| Crystal | Space group | System | Functional | Result |
|---|---|---|---|---|
| ordered Cd0.25Zn0.75O | Pmn21 | - | r2SCAN meta-GGA | vibrational entropy (50 K) 4.8 J/(mol K); vibrational entropy (100 K) 14.8 J/(mol K); vibrational entropy (200 K) 32.8 J/(mol K); vibrational entropy (298 K) 47.8 J/(mol K); vibrational entropy (600 K) 78.8 J/(mol K); vibrational entropy (1000 K) 103.4 J/(mol K) |
| Ag6Zn3Al | P21/m | - | r2SCAN meta-GGA | energy above hull 28 meV/atom; cohesive energy 2.55 eV/atom; states at Fermi level 0.25 per eV per atom; unenhanced Sommerfeld coefficient 5.8 mJ/(mol K²); density 9.02 g/cm³ |
| Pt2InSn | P-6m2 | - | r2SCAN meta-GGA | energy above hull 1 meV/atom; cohesive energy 4.88 eV/atom; states at Fermi level 0.34 per eV per atom; unenhanced Sommerfeld coefficient 3.20 mJ/(mol K²); density 12.77 g/cm³; formation energy with spin-orbit coupling -0.590 eV/atom |
| Ba2CuO3 | Immm | - | r2SCAN meta-GGA | vibrational entropy (50 K) 16.2 J/(mol K); vibrational entropy (100 K) 53.4 J/(mol K); vibrational entropy (200 K) 120.6 J/(mol K); vibrational entropy (298 K) 171.0 J/(mol K); vibrational entropy (600 K) 268.8 J/(mol K); vibrational entropy (1000 K) 343.8 J/(mol K) |
| Sr2Rh4InSb3 | P-4m2 | - | r2SCAN meta-GGA | energy above hull 0.0 meV/atom; cohesive energy 4.30 eV/atom; states at Fermi level 0.60 per eV per atom; unenhanced Sommerfeld coefficient 14.1 mJ/(mol K²); density 8.05 g/cm³; formation energy with spin-orbit coupling -0.754 eV/atom |
| Sc5GaSi2 | I4/mcm | - | r2SCAN meta-GGA | energy above hull 29 meV/atom; cohesive energy 4.75 eV/atom; states at Fermi level 0.57 per eV per atom; unenhanced Sommerfeld coefficient 10.72 mJ/(mol K²); density 3.64 g/cm³ |
| NaSi6N4 | Cc | - | a learned potential, harmonic, on a structure that the potential relaxed and DFT didn't | ratio of the lowest phonon gap's upper edge to its lower (1 if there is no gap) by a learned potential 1.09; zero-point energy by a learned potential 91.8 meV per atom; vibrational entropy at 298 K by a learned potential 145 J/(mol K) |
| PdCo2Te4 | Fd-3m | - | r2SCAN meta-GGA | energy above hull 0.0 meV/atom; cohesive energy 3.45 eV/atom; states at Fermi level 0.34 per eV per atom; unenhanced Sommerfeld coefficient 5.60 mJ/(mol K²); density 7.81 g/cm³; formation energy with spin-orbit coupling -0.211 eV/atom |
| YCo4Sb2 | P42/mnm | - | r2SCAN meta-GGA | energy above hull 227 meV/atom; cohesive energy 4.22 eV/atom; states at Fermi level 0.46 per eV per atom; unenhanced Sommerfeld coefficient 7.63 mJ/(mol K²); density 8.12 g/cm³; formation energy with spin-orbit coupling -0.198 eV/atom |
| CuY3S | Pnma | - | r2SCAN meta-GGA | energy above hull 59 meV/atom; cohesive energy 4.81 eV/atom; states at Fermi level 0.45 per eV per atom; unenhanced Sommerfeld coefficient 5.30 mJ/(mol K²); density 4.93 g/cm³ |
| Rh2WMg | P4/mmm | +1.5% equibiaxial strain in (100) | PBEsol+DMFT | electronic heat capacity coefficient γ 6.060 mJ/(mol K²) |
| AlRh5Y2B2 | P4/mbm | - | r2SCAN meta-GGA | energy above hull 0.0 meV/atom; cohesive energy 6.06 eV/atom; states at Fermi level 0.27 per eV per atom; unenhanced Sommerfeld coefficient 6.5 mJ/(mol K²); density 8.72 g/cm³ |